Simulation summary

1. V3Se4Te2 [P-6m2]: HSE06+D3(BJ) (remark: another spin order may be lower) magnetic moment 3.2 μB per formula unit
2. FeCo5 [Cmmm]: PBEsol+SOC magnetic moment 10.70 μB per formula unit
3. GeTe [Cmc21]: r2SCAN+D4 magnetic moment 0.00 μB per formula unit
4. LuCo3B2 [P6/mmm]: B3LYP magnetic moment 0.30 μB per formula unit